tetragonal BaPdGe3 (100) surface (I4mm), BaPdGe3 termination above BaPdGe3 by DFT (r2SCAN) → surface energy 0.74 J/m²